At the DFT-r2SCAN level, TiPdAl in P63/mmc (+1% biaxial strain in the (0001) plane) shows a density of states N(E) averaged over approximately E_F ± 0.2 eV of 0.678 states/eV per atom, an elastic strain energy of 2.255 meV atom⁻¹ and an average in-plane normal stress (+ tensile, − compressive) of 2.596 GPa.
According to SOGGA, YGdAl₄ in F4̄3m (remark: without LO-TO splitting) has a top zone-centre optical mode of 403 1/cm.
According to r2SCAN+rVV10, Sb₃As in R3̄m has an average Sb Bader charge of 0.13 e and an average As Bader charge of -0.39 e.
At the DFT-r2SCAN level, HfZr₂Ni₄Bi₂Sb₂ in I4̄2m shows a shear modulus of 63.9 GPa, a modulus of elasticity in tension of 161 GPa, a Poisson's ratio ν of 0.26, a density of 9.21 g/cm^3, an incompressibility K of 113 GPa and a universal elastic anisotropy index of 0.03.
At the DFT-r2SCAN level, CaSnF₆ in R3̄ shows a static dielectric constant of 5.
At the DFT-r2SCAN level, Sc3SiC3 in Cmcm shows a spectral reflectance R(λ) at 450 nm of 36 %, a spectral reflectance R(λ) at 550 nm of 37 %, a spectral reflectance R(λ) at 633 nm of 35 % and a spectral reflectance R(λ) at 650 nm of 35 %.
At the DFT-r2SCAN level, KLaP₂S₆ in P2₁/c (at 300 K) shows a median MFP of heat-carrying phonons of 22 nm, a median group velocity of heat-carrying phonons of 2.1 km/s and a median phonon lifetime (heat-carrying modes) of 9.3 ps.
At the r2SCAN+U level, Ca2CrSbO6 in P21/c shows a single-crystal elastic constant C44 of 111 GPa, a single-crystal elastic constant C55 of 92.8 GPa, a single-crystal elastic constant C66 of 105 GPa, a single-crystal elastic constant C15 of 0.3 GPa, a single-crystal elastic constant C25 of -1.6 GPa and a single-crystal elastic constant C35 of 5.5 GPa.
At the DFT-r2SCAN level, Pd2TiSb in P4/mmm shows an optical absorption per unit volume of a small spherical particle in water between 400 and 700 nm of 11 μm²/μm³ and an optical absorption per unit volume of a small spherical particle in water between 700 and 1350 nm of 6.3 μm²/μm³.
According to r2SCAN with HSE06 band edges, the point defect C_{N} in La₂GaN₃ in C2/c (site 4e at 0 0.99 0.25) has a PL band width W(300 K) for electron capture by the 0 state of 0.41 eV.
At the DFT-HSE06 level, Ni5Al6O14 in P2/m shows a computed E_gap of 4.6 eV.
According to DFT-r2SCAN, La₂Mg₂Sb₂N in I4/mmm has a computed band gap with SOC of 0.00 eV.
At the DFT-r2SCAN level, ScNiZn₄ in C2/m shows an occupation n_3d per Sc atom of 2.1, an E_F-referenced center of mass of the occupied Sc 3d partial DOS of -1.94 eV, an occupation n_3d per Ni atom of 9.0, an E_F-referenced center of mass of the occupied Ni 3d partial DOS of -1.98 eV, an occupation n_3d per Zn atom of 10 and an E_F-referenced center of mass of the occupied Zn 3d partial DOS of -7.54 eV.
According to DFT-r2SCAN, TlBa₂LaCu₂O₇ in Pmm2 has a hull distance of 0.0 meV atom⁻¹, a cohesive energy of 4.95 eV atom⁻¹, a density of 7.32 g/cm^3 and a DFT+SOC formation energy of -2.041 eV atom⁻¹.
At the DFT-HSE06 level, Bi₂CoFeO₆ in R3 shows a computed E_g^dir of 3.06 eV.
At the DFT-PBEsol level, VPtSe₃Te in C2/m shows a density of states N(E) averaged over approximately E_F ± 0.4 eV of 0.567 states/eV per atom, a degree of spin polarisation around E_F of 49.40 % and a maximum local spin moment of 1.340 μB.